With HSE12s, we obtain for Nb7Ta2 (C2/m) (+2% (100) biaxial strain) (remark: doubtful) an energy difference ΔE with respect to the unstrained lattice of 3.050 meV per atom.
With r2SCAN+D3(BJ)-ATM, we obtain for As2Ca2Sr (P-3m1) (+2.4% (0001) biaxial strain) an energy difference ΔE with respect to the unstrained lattice of 7.650 meV per atom and an avg. in-plane stress (+ = tension) of 1.621 GPa.
Calculations on H6Mg2Ru (Fm-3m) (uniaxially strained by +1% along [111]) with r²SCAN yield an energy difference ΔE with respect to the unstrained lattice of 0.273 meV per atom and an applied uniaxial stress (σ > 0 for tension) of 1.328 GPa.
With GGA-PBEsol, we obtain for LiNbO3-type ZnSnO3 (R3c) (+4.5% uniaxial strain along [1-100], other dimensions held) an energy difference ΔE with respect to the unstrained lattice of 20.52 meV per atom and an applied uniaxial stress (σ > 0 for tension) of 12.36 GPa.
With GGA-PBEsol, we obtain for LuScB2O6 (R-3) (+1% uniaxial strain along [0001]) an energy difference ΔE with respect to the unstrained lattice of 0.431 meV per atom and an applied uniaxial stress (σ > 0 for tension) of 1.312 GPa.
With r²SCAN, we obtain for rock-salt sodium bromide (+1.12% shear deformation between [110] and [001]) an energy difference ΔE with respect to the unstrained lattice of 0.112 meV per atom and a shear stress τ of 0.122 GPa.
With r²SCAN, we obtain for Al4InSb5 (Imm2) (+3% (001) biaxial strain) an energy difference ΔE with respect to the unstrained lattice of 13.33 meV per atom and an avg. in-plane stress (+ = tension) of 2.258 GPa.
Calculations on wurtzite CdO (P63mc) (-2% uniaxial strain along [11-20]) with AM05 yield an energy difference ΔE with respect to the unstrained lattice of 1.026 meV per atom and an applied uniaxial stress (σ > 0 for tension) of -0.990 GPa.